First-principles data

With r2SCAN+U, we obtain for Fe3(BO3)2 (Pnnm) an E_hull of 5 meV/atom and a density of 4.33 g/cm³.

With r2SCAN+rVV10, we obtain for AuF4O2 (P-1) an E_hull of 10 meV/atom, an atomization energy per atom of 2.65 eV/atom, a density of 5.07 g/cm³ and a formation energy E_f calculated with spin–orbit coupling (SOC) of -0.803 eV/atom.